Computed values

According to r²SCAN, the Co-Au-Ni-Cu compound CoAu4Ni2Cu (P4mm, no. 99) (remark: doubtful) has a unit cell volume (Z = 1) of 114.3 Å³.
According to r²SCAN, Rb4BaLa2ThO8 (Cmce) has a unit cell volume of 1293 Å³, a number of atoms in the cell of 64 and a volume per atom of 20.21 Å³.
According to optB88-vdW, Cs2TiI6 (Fm-3m) has a unit cell volume (Z = 4) of 1528 Å³ and a volume per atom of 42.44 Å³.
According to r2SCAN+U, B2MnO4 (Pbcn, no. 60) has a unit cell volume (28 atoms) of 285.6 Å³.
According to PBE, As4GeOSeSi3 (P1, no. 1) has a unit cell volume of 245.9 Å³ and a number of atoms in the cell of 10.
According to PET-OMat-S+D3(BJ) (machine-learned potential), InGa2Al2Sb5 (indium gallium aluminum antimonide) (R3m, no. 160) has a unit cell volume (hexagonal axes, 30 atoms) of 904.6 Å³.
At the r²SCAN level, Ag3GaO5Si (P2/c, no. 13) shows a unit cell volume (Z = 8) of 1068 Å³ and a volume per atom of 13.35 Å³.
According to HSE06, the Zr-Sc-Ru-Pd compound Zr3Sc3Ru2Pd4 (I4/mmm, no. 139) has a unit cell volume of 426.3 Å³ and a number of formula units Z of 2.